alpha-NaCuPO4
functional: HSE06 hybrid DFT
sizes of the largest moments within atomic spheres (Cu): 0.77 μB

HfTaV2O6 [R3, No. 146]
functional: HSE06 hybrid DFT
calculated band gap: 0.00 eV